Computed values

Task: estimate the r2SCAN result for T2-Ta₅SiB₂ [I4/mcm, #140].
Answer: ρ 14.22 g/cm³, energy relative to competing phases -37 meV atom⁻¹, cohesive energy 7.80 eV atom⁻¹ and DOS at EF 0.31 per eV per atom

Q: What does r2SCAN give for KAg₃Al₂ [Cmcm, #63]?
A: The ρ is 5.17 g/cm³, the energy relative to competing phases is -28 meV atom⁻¹, the cohesive energy is 2.89 eV atom⁻¹ and the DOS at EF is 0.23 per eV per atom.

Task: estimate the r2SCAN result for BiScS₃ [R3c, #161].
Answer: ρ 4.84 g/cm³, energy relative to competing phases 38 meV atom⁻¹ and cohesive energy 4.31 eV atom⁻¹

Q: What does r2SCAN+rVV10 give for Li₅AgMo₂Te₃Se₄ [P312, #149]?
A: The ρ is 5.43 g/cm³, the energy relative to competing phases is 98 meV atom⁻¹ and the cohesive energy is 3.58 eV atom⁻¹.

Task: estimate the r2SCAN+rVV10 result for La₄As₂I₃ [P-3m1, #164].
Answer: ρ 5.83 g/cm³, energy relative to competing phases 9 meV atom⁻¹, cohesive energy 4.78 eV atom⁻¹ and DOS at EF 0.41 per eV per atom

Task: estimate the r2SCAN result for YFeRu [Imma, #74].
Answer: ρ 7.87 g/cm³, energy relative to competing phases 3 meV atom⁻¹, cohesive energy 5.24 eV atom⁻¹ and DOS at EF 0.73 per eV per atom

Q: What does r2SCAN+rVV10 give for amorphous Si95Ca5 oxide (remark: a learned potential made the glass)?
A: The mass density is 2.34 g/cm³.

Q: What does HSE06 give for In3GaAl3As7 [R3m]?
A: The ρ is 4.809 g/cm³, the average nearest-neighbor distance is 2.499 Å, the a is 4.141 Å, the unit-cell edge length c is 71.13 Å and the average As-site bond length (4 nearest neighbors) is 2.539 Å.

Q: What does r2SCAN+rVV10 give for amorphous Al₀.₅Li₀.₂₅Si₀.₁₃P₀.₁₂O₁.₄₃₅ (remark: a learned potential made the glass)?
A: The mass density is 2.779 g/cm³, the Young's modulus (Y) is 110.587 GPa, the average cation CN is 4.262, the average bond distance is 1.803 Å and the formation energy is -2.960 eV atom⁻¹.

Q: What does r2SCAN+U give for ZnV₃O₆ [P1, #1]?
A: The ρ is 5.14 g/cm³.

Q: What does r2SCAN+rVV10 give for Bi₂O(SeO₃)Se [P2₁, #4]?
A: The ρ is 7.86 g/cm³, the energy relative to competing phases is 92 meV atom⁻¹ and the cohesive energy is 3.72 eV atom⁻¹.

Q: What does r2SCAN give for Ba₂CrMn₂P₂O₂ [I4/mmm, #139]?
A: The ρ is 5.28 g/cm³, the energy relative to competing phases is -22 meV atom⁻¹ and the cohesive energy is 4.64 eV atom⁻¹.